Computed values

Q: What does r2SCAN with HSE06 band edges give for interstitial Au in beta-gallium(III) oxide in C2/m, No. 12 (remark: further charges may be stable)?
A: The spectral width of the emission at T = 300 K (e⁻ capture, initial q = +3) is 0.83 eV.

Task: estimate the r2SCAN with HSE06 band edges result for a F atom occupying an O lattice site in aluminium arsenate (AlAsO4) in P3_121, No. 152 (Wyckoff position 6c at (0.11, 0.7, 0.28)).
Answer: emission FWHM at 300 K for hole capture in charge state 0 0.88 eV

Q: What does r2SCAN with HSE06 band edges give for a Zn monovacancy in wurtzite-derived zinc silicon nitride (remark: further charges may be stable)?
A: The spectral width of the emission at T = 300 K (e⁻ capture, initial q = -1) is 0.58 eV.

Task: estimate the r2SCAN with HSE06 band edges result for N on O's site in normal spinel Mg2TiO4 in Fd-3m.
Answer: spectral width of the emission at T = 300 K (e⁻ capture, initial q = 0) 0.67 eV

Q: What does r2SCAN with HSE06 band edges give for an Al atom occupying a Zn lattice site in YZnPO in R-3m, No. 166?
A: The emission FWHM at 300 K for hole capture in charge state 0 is 0.46 eV.

Task: estimate the r2SCAN+rVV10 with HSE06 band edges result for a Cr atom occupying a Mg lattice site in ordered Mg0.25Cd0.75Te in Amm2, No. 38.
Answer: emission FWHM at 300 K for hole capture in charge state -1 0.23 eV

Q: What does r2SCAN with HSE06 band edges give for a Pm atom occupying a Cu lattice site in BaCuSeF in P4/nmm, No. 129?
A: The emission FWHM at 300 K for hole capture in charge state +1 is 0.33 eV.

Q: What does HSE give for a Ni atom occupying a Si lattice site in disilicon dinitride oxide (Si2ON2) in Cmc2_1, No. 36 (remark: further charges may be stable)?
A: The emission FWHM at 300 K for hole capture in charge state -2 is 0.70 eV.

Task: estimate the r2SCAN with HSE06 band edges result for a Sb atom occupying a Ge lattice site in pseudowollastonite-type barium germanate in C2/c, No. 15 (frac. coords [0.12, 0.46, 0.25], Wyckoff symbol 8f).
Answer: emission FWHM at 300 K for hole capture in charge state 0 0.78 eV

Q: What does r2SCAN with HSE06 band edges give for interstitial Mo in La2MoO6 in I41/acd?
A: The spectral width of the emission at T = 300 K (e⁻ capture, initial q = +6) is 0.52 eV.

Q: What does r2SCAN with HSE06 band edges give for Sr vacancy in Sr3Sc2O6 in I4/mmm (site 4e at 0 0 0.18) (remark: further charges may be stable)?
A: The spectral width of the emission at T = 300 K (e⁻ capture, initial q = -1) is 0.60 eV.

Q: What does r2SCAN with HSE06 band edges give for In on Ca's site in CaIn2F8 in C2/m?
A: The emission FWHM at 300 K for hole capture in charge state 0 is 0.69 eV.